Simulation summary

We ran r2SCAN+rVV10 on NdZn(110) (Pm-3m) on Pd(111) (Fm-3m), fit 3 and found that its work of separation is 4.00 J m-2, its shortest nearest-neighbor distance across the interface is 2.44 Å and its work function of NdZn minus that of Pd is -1.86 eV.
When R3m InSe(0001) on Pnma BaI2(001) is calculated with r2SCAN+rVV10, the work of separation is 0.207 J m-2, the shortest nearest-neighbor distance across the interface is 3.56 Å and the interface dipole potential step ΔV is -0.161 eV.
We ran r2SCAN+rVV10 on NaF(100) (Fm-3m) on Y6WO12(01-12) (R-3) and found that its work of separation is 0.607 J m-2, its shortest nearest-neighbor distance across the interface is 2.16 Å and its interface dipole potential step ΔV is -1.56 eV.
When Rh2O3(010) (Pbcn) on Ca3V2O8(100) (C2/m) is calculated with r2SCAN+rVV10, the work of separation is 2.15 J m-2, the shortest nearest-neighbor distance across the interface is 2.05 Å and the interface dipole potential step ΔV is 0.78 eV.
When Cu2HgSiTe4(001) (I-42m) on SrTiO3(100) (Pm-3m) is calculated with r2SCAN+rVV10, the work of separation is 0.652 J m-2, the shortest nearest-neighbor distance across the interface is 1.92 Å and the interface dipole potential step ΔV is 1.92 eV.
We ran r2SCAN+rVV10 on Nb(110) (Im-3m) on FeAl3Si2(100) (Pbcn) and found that its work of separation is 3.79 J m-2, its shortest nearest-neighbor distance across the interface is 2.56 Å and its work function of Nb minus that of FeAl3Si2 is -0.05 eV.
When CdF2(111) (Fm-3m) on PrNbO4(110) (C2/c), fit 2 is calculated with r2SCAN+rVV10, the work of separation is 1.06 J m-2, the shortest nearest-neighbor distance across the interface is 2.22 Å and the interface dipole potential step ΔV is 0.824 eV.
When P-3m1 BaMg2Bi2(0001) on C2/m In2Ge2O7(010) is calculated with r2SCAN+rVV10, the work of separation is 1.98 J m-2 and the shortest nearest-neighbor distance across the interface is 1.89 Å.
We ran r2SCAN+rVV10 on Cmce CoGe2(111) on Fm-3m PtIn2(111) and found that its work of separation is 1.63 J m-2, its shortest nearest-neighbor distance across the interface is 2.41 Å and its work function of CoGe2 minus that of PtIn2 is 0.72 eV.
When Fd-3m ScNi2(100) on Pnnm CuSe2(010) is calculated with r2SCAN+rVV10, the work of separation is 3.81 J m-2, the shortest nearest-neighbor distance across the interface is 2.28 Å and the work function of ScNi2 minus that of CuSe2 is -1.84 eV.
We ran r2SCAN+rVV10 on Fm-3m NaCl(100) on P-1 Nb2Se9(001) and found that its work of separation is 0.191 J m-2, its shortest nearest-neighbor distance across the interface is 3.44 Å and its interface dipole potential step ΔV is 0.168 eV.
We ran r2SCAN+rVV10 on 2L-GeI2 and found that its work of separation is 0.207 J m-2, its interfacial shear stiffness is 9.03 GPa/nm and its interlayer gap measured between outermost atom centers is 3.42 Å.
When Fm-3m SrTe(100) on Fm-3m Mg2Sn(110), fit 2 is calculated with r2SCAN+rVV10, the work of separation is 0.424 J m-2, the shortest nearest-neighbor distance across the interface is 2.96 Å and the interface dipole potential step ΔV is -0.765 eV.
We ran r2SCAN+rVV10 on Ti2GaC(0001) (P6_3/mmc) on Cu(100) (Fm-3m), fit 3 and found that its work of separation is 4.32 J m-2, its shortest nearest-neighbor distance across the interface is 2.54 Å and its work function of Ti2GaC minus that of Cu is 0.191 eV.
We ran r2SCAN+rVV10 on Im-3 IrP3(110) on F-43m InP(110) and found that its work of separation is 1.83 J m-2, its shortest nearest-neighbor distance across the interface is 2.19 Å and its interface dipole potential step ΔV is -0.0327 eV.
We ran r2SCAN+rVV10 on P21/c Bi2O3(10-1) on I4/mmm Sr2TiO4(001) and found that its work of separation is 0.67 J m-2, its shortest nearest-neighbor distance across the interface is 2.25 Å and its interface dipole potential step ΔV is 1.42 eV.
We ran r2SCAN+rVV10 on Cr(110) (Im-3m) on RuAl(110) (Pm-3m) and found that its work of separation is 5.51 J m-2, its shortest nearest-neighbor distance across the interface is 2.50 Å and its work function of Cr minus that of RuAl is -0.09 eV.
We ran r2SCAN+rVV10 on CuBS2(101) (I-42d) on HfO2(100) (P4_2/nmc), fit 2 and found that its work of separation is 0.846 J m-2, its shortest nearest-neighbor distance across the interface is 1.90 Å and its interface dipole potential step ΔV is 0.828 eV.
We ran r2SCAN+rVV10 on GaN(100) (F-43m) on BaAgP(10-10) (P6_3/mmc) and found that its work of separation is 2.73 J m-2, its shortest nearest-neighbor distance across the interface is 1.72 Å and its interface dipole potential step ΔV is 3.49 eV.
When 2L-TiBr2 is calculated with r2SCAN+rVV10, the work of separation is 0.203 J m-2, the interfacial shear stiffness is 11.1 GPa/nm and the interlayer gap measured between outermost atom centers is 3.20 Å.
We ran r2SCAN+rVV10 on MoC(10-10) (P-6m2) on CaCN2(01-12) (R-3m) (remark: this method failed a lab check: work of separation) and found that its work of separation is 0.85 J m-2.
We ran r2SCAN+rVV10 on MgO(100) (Fm-3m) on SnS(100) (Pnma) and found that its work of separation is 0.44 J m-2, its shortest nearest-neighbor distance across the interface is 3.04 Å and its interface dipole potential step ΔV is -0.26 eV.
When F-43m ZnSe(110) on P63/mmc LiO(10-10) is calculated with r2SCAN+rVV10, the work of separation is 0.170 J m-2, the shortest nearest-neighbor distance across the interface is 2.66 Å and the interface dipole potential step ΔV is 0.275 eV.
We ran r2SCAN+rVV10 on CuBS2(103) (I-42d) on SnO2(101) (P4_2/mnm) and found that its work of separation is 0.79 J m-2, its shortest nearest-neighbor distance across the interface is 1.91 Å and its interface dipole potential step ΔV is -0.78 eV.